Simulation summary

Calculations on Zr₂CoAl₃ [R3̄m] with r2SCAN + SOC yield an orbital moments (spins along [0.50 1 −0.32], Co) of 0.077 μB, an orbital moments (spins along a, Zr) of 0.000 μB and an orbital moments (spins along a, Co) of 0.078 μB. With DFT (r2SCAN), we obtain for Ba₄TiIr₃O₁₂ [R3̄m] a field gradient Vzz (Ti) of 1.22 ×10²¹ V/m², a field gradient's asymmetry (Ti) of 0.00, a quadrupole coupling size (Ti) of 7.28 MHz and a highest NQR line (Ti) of 1.56 MHz. Calculations on Na2AuBi [Cmcm] with r2SCAN + SOC (remark: The undoped crystal's own electrons and holes change the coefficient by 10 μV/K or more up to 10¹⁸ per cm³ at 300 K, up to 10¹⁹ at 600 K and up to 10²⁰ at 900 K, and the second set's often at heavier doping and lower temperature too. Those values hang on the gap, and on giving electrons and holes the same relaxation time. r2SCAN usually makes a gap too narrow. HSE06 gives these bands a gap of 0.39 eV) yield a undoped conductivity over relaxation time (c, 300 K) of 0.066 ×10¹⁸ per Ω m s, a undoped conductivity over relaxation time (c, 600 K) of 2.2 ×10¹⁸ per Ω m s and a undoped conductivity over relaxation time (c, 900 K) of 8.6 ×10¹⁸ per Ω m s. Calculations on Sr₂La₆Cu₃IrO₁₆ [C2/m] with DFT (r2SCAN) yield a bulk modulus of 134 GPa. Calculations on SrMo₂O₄ [P4/mmm] with DFT (r2SCAN) yield a density of 6.60 g/cm³, an energy above competing phases of 64 meV/atom, a cohesive energy of 5.80 eV/atom and a states at Fermi level of 0.33 per eV per atom. Calculations on ZrSnF6 [Cmme] with hybrid DFT (HSE06) yield a computed layer band gap of 6.14 eV. With r2SCAN on a learned potential's paths, we obtain for Ca migration by the interstitial mechanism in Ca2Ta2O7 [Fd-3m] (charge: 2, path: the easiest) a migration barrier of 1.21 eV. With DFT (r2SCAN), we obtain for Zr₃TaNi₂ [Fmm2] a unscreened plasma energy of free electrons of 3.14 eV, a least unscreened plasma energy over polarisations of 2.98 eV, a lowest plasmon of 17.62 eV, a plasmonic quality −ε1/ε2 at 633 nm of 0.38, a sunlight absorbed by an opaque piece of 34 % and a daylight through a 10 nm film of 21 %.